Simulation summary

r²SCAN run on Nb2Ca4O9 (space group P1) finished: effective mass mn* for electrons 7° away from the a axis = 0.89 m₀, me* at 9° from [01−1] = 2.5 m₀
r²SCAN run on AlZnON (space group Pca21) finished: upper limit of the phonon spectrum = 847 cm⁻¹, highest zone-centre LO frequency = 847 cm⁻¹, average phonon frequency = 427 cm⁻¹, equivalent Debye temperature for the first phonon frequency moment = 819 K, largest gap in the vibrational density of states (VDOS) = 59 cm⁻¹, E_ZPE = 79.4 meV/atom
r²SCAN+rVV10 run on alpha-bismuth telluride, (0001) surface, top layer Te, then Bi finished: cleavage energy per unit area = 19.2 meV/Å^2, azimuthally averaged tensile surface stress = 0.2 N/m
r²SCAN run on Y6Si2C (space group P21/c) finished: K0 = 63 GPa